Computed values

r2SCAN+rVV10 gives Pm-3m TmAu(111) on Fm-3m Cu(111) a work of separation (WoS) of 2.64 J m-2, a d_min (film–substrate) of 2.58 angstrom and a ΔΦ (film relative to the substrate) of -1.27 eV.